Computed values

Cu6TaNbSe8 (space group F-43m), Ni on Nb's site | r²SCAN with HSE06 band edges | transition level above valence band (+1/0) 0.56 eV | transition level below conduction band (+1/0) 1.74 eV | transition level above valence band (0/-1) 1.31 eV | transition level below conduction band (0/-1) 0.99 eV | transition level above valence band (-1/-2) 1.98 eV | transition level below conduction band (-1/-2) 0.32 eV
alpha-BeI₂ (space group Ibam, No. 72), point defect O_{I} | DD-RSH-CAM (remark: further charges may be stable) | transition level above valence band (0/-1) 1.83 eV | transition level below conduction band (0/-1) 4.06 eV
a-Al₂MgO₄, point defect Ti_{Mg}, site average | HSE06 (remark: this method failed its lab check; a learned potential made the glass; often metastable; the carrier often lies away from the defect) | transition level above valence band (0/-1) 5.29 eV | transition level below conduction band (0/-1) -0.11 eV
Ba₃S₄I₂ (space group C2/c, No. 15), point defect Hᵢ | r²SCAN+rVV10 with HSE06 band edges | transition level above valence band (+1/-1) 1.18 eV | transition level below conduction band (+1/-1) 2.07 eV
Ba₂Ge (space group Pnma, No. 62), point defect V_{Ge} | r²SCAN with HSE06 band edges (remark: further charges may be stable) | transition level above valence band (+2/+1) 0.30 eV | transition level below conduction band (+2/+1) 0.02 eV | transition level above valence band (+1/0) 0.31 eV | transition level below conduction band (+1/0) 0.00 eV
Ga₂SiSe (space group I4̄2d, No. 122), point defect Sn_{Ga} | r²SCAN with HSE06 band edges | transition level above valence band (+1/0) 1.40 eV | transition level below conduction band (+1/0) 0.35 eV | transition level above valence band (0/-1) 1.50 eV | transition level below conduction band (0/-1) 0.26 eV
Sn₂TeSe₆ (space group C2/m, No. 12), point defect Sb_{Sn} | r²SCAN+rVV10 with HSE06 band edges | transition level above valence band (+1/0) 0.17 eV | transition level below conduction band (+1/0) 0.42 eV | transition level above valence band (0/-1) 0.30 eV | transition level below conduction band (0/-1) 0.29 eV
Cd₄ZnSe₅ (space group R3m, No. 160), point defect V_{Se}, crystallographic site 3a located at 0, 0, 0.45 | r²SCAN+rVV10 with HSE06 band edges (remark: further charges may be stable) | transition level above valence band (+2/0) 1.10 eV | transition level below conduction band (+2/0) 0.47 eV
a-Nb₂O₅, point defect F_{O}, site average | HSE06 (remark: this method failed its lab check; a learned potential made the glass) | transition level above valence band (+1/0) 3.93 eV | transition level below conduction band (+1/0) 0.38 eV | transition level above valence band (0/-1) 3.92 eV | transition level below conduction band (0/-1) 0.39 eV
Na6CdCl8 (space group Fm-3m), Na vacancy | HSE06 (remark: further charges may be stable) | transition level above valence band (+1/-1) 0.88 eV | transition level below conduction band (+1/-1) 4.72 eV
scheelite-type YVO₄, point defect Mg_{Y} | DD-RSH-CAM (remark: further charges may be stable) | transition level above valence band (0/-1) 1.59 eV | transition level below conduction band (0/-1) 4.12 eV
Ge3SeS2 (space group P21/m), Ge vacancy, site 2e at 0.26 0.25 0.49 | HSE06 | transition level above valence band (0/-1) 0.02 eV | transition level below conduction band (0/-1) 0.88 eV | transition level above valence band (-1/-2) 0.07 eV | transition level below conduction band (-1/-2) 0.83 eV
BaSm2PtO5 (space group P4/mbm), Sm on Pt's site | r²SCAN with HSE06 band edges (remark: 4f levels left out) | transition level above valence band (+1/0) 2.70 eV | transition level below conduction band (+1/0) 1.20 eV
wurtzite ZnO (space group P6₃mc, No. 186), point defect Ag_{Zn} | HSE06 | transition level above valence band (+1/0) 0.34 eV | transition level below conduction band (+1/0) 2.19 eV | transition level above valence band (0/-1) 1.13 eV | transition level below conduction band (0/-1) 1.39 eV [lab value: ZnO (P63mc): defect level above the valence band = 200 meV (for Ag, acceptor, on Zn site), defect level below the conduction band = 0.23 eV (for Ag, acceptor, Zn site)]
MgCdTe₂ (space group I4̄2d, No. 122), point defect V_{Te} | r²SCAN+rVV10 with HSE06 band edges (remark: further charges may be stable) | transition level above valence band (+2/0) 1.09 eV | transition level below conduction band (+2/0) 1.36 eV | transition level above valence band (0/-2) 2.15 eV | transition level below conduction band (0/-2) 0.30 eV
Cs₃Pr₂PmS₆ (space group C2/m, No. 12), point defect V_{Cs}, 4g (0, 0.33, 0) | r²SCAN+rVV10 with HSE06 band edges (remark: further charges may be stable; 4f levels left out) | transition level above valence band (0/-1) 0.41 eV | transition level below conduction band (0/-1) 2.59 eV
CsAu₂F₇ (space group C2/c, No. 15), point defect S_{F}, 4e site (0, 0.68, 0.25) | r²SCAN with HSE06 band edges | transition level above valence band (+1/0) 1.86 eV | transition level below conduction band (+1/0) 2.15 eV | transition level above valence band (0/-1) 3.22 eV | transition level below conduction band (0/-1) 0.79 eV
InAsSe₃ (space group Cmc2₁, No. 36), point defect Sn_{As} | DD-RSH-CAM (remark: further charges may be stable) | transition level above valence band (+1/-1) 0.79 eV | transition level below conduction band (+1/-1) 0.46 eV
wurtzite BeSe, point defect Li_{Be} | HSE06 (remark: further charges may be stable) | transition level above valence band (0/-1) 0.19 eV | transition level below conduction band (0/-1) 3.93 eV
MgHg₂Se₃ (space group Imm2, No. 44), point defect V_{Hg} | HSE06 (remark: further charges may be stable) | transition level above valence band (+4/+2) 0.04 eV | transition level below conduction band (+4/+2) 0.93 eV | transition level above valence band (+2/0) 0.43 eV | transition level below conduction band (+2/0) 0.54 eV | transition level above valence band (0/-2) 0.64 eV | transition level below conduction band (0/-2) 0.33 eV
MgO (space group Fm3̄m, No. 225), point defect B_{Mg} | PBE0 (remark: some electrons of B_Mg(-2) may be the host's own) | transition level above valence band (-1/-2) 6.91 eV
hexagonal La₂O₃, point defect C_{La} | PBE0 (remark: C_La(-5) may not be converged; C_La can rearrange into a lower defect; the host may rearrange around C_La(-5); the host may rearrange around C_La(-4)) | transition level above valence band (-4/-5) 4.80 eV
orpiment (As₂S₃), point defect Cr_{As}, 4e site (0.38, 0.18, 0.01) | r²SCAN+rVV10 with HSE06 band edges | transition level above valence band (+1/0) 0.41 eV | transition level below conduction band (+1/0) 2.31 eV | transition level above valence band (0/-1) 1.97 eV | transition level below conduction band (0/-1) 0.75 eV
zinc blende SiGe (space group F4̄3m, No. 216), V_{Ge}-P_{Ge}, ordered alloy | HSE06 (remark: P_Ge–v_Ge(0) can rearrange into a lower defect; P_Ge–v_Ge(-1) can rearrange into a lower defect; the host may rearrange around P_Ge–v_Ge(-1); P_Ge–v_Ge can rearrange into a lower defect) | transition level above valence band (0/-1) 0.21 eV | transition level below conduction band (0/-1) 0.88 eV